Calculated properties

MgMn2O8 [P-3m1] by r²SCAN+rVV10 (remark: has imaginary modes) -> wavenumber of the most imaginary phonon mode -47 cm⁻¹, highest lattice vibrational frequency 1066 cm⁻¹, highest LO phonon frequency at Γ 1065 cm⁻¹
a-HfO2 covered by crystalline PdRu, with 2 O/nm² at the interface by r2SCAN (remark: a learned potential made the glass) -> metal work function after separation from the dielectric 5.446 eV, unrelaxed W_sep 1.479 J/m^2
CsKHfO3 [Cmcm] by r2SCAN (remark: has imaginary modes; without LO-TO splitting) -> highest optical phonon frequency at Γ 709 cm⁻¹
Y2MnRuSi2 [P-4m2] by r²SCAN with spin–orbit coupling -> magnetocrystalline anisotropy constant 1.27 MJ/m³, anisotropy energy E_ani 0.90 meV per magnetic atom, anisotropy field 9.7 T, hardness parameter κ 3.86, theoretical maximum energy product 21 kJ/m³, spin part of the magnetisation 0.33 T
Sr2YAlS5(010) surface [Cmc21], S termination above S, from the bulk band edges by HSE06 -> valence band maximum below the vacuum level 7.33 eV
Ti4VSi3 [I4/mcm] by r2SCAN -> stiffness matrix element C11 322 GPa, stiffness matrix element C12 104 GPa, stiffness matrix element C13 79.8 GPa, stiffness matrix element C33 293 GPa, stiffness matrix element C44 66.0 GPa, stiffness matrix element C66 135 GPa
CsHgInCl6 [P312] by PET-MAD-S 1.6 (machine-learned potential) -> lowest q = 0 optical phonon frequency ν_opt (minus sign if imaginary) 34.60 cm⁻¹
HfGaAl2 [P4/mmm] by HSE06 (remark: without LO-TO splitting) -> highest optical phonon frequency at Γ 308 cm⁻¹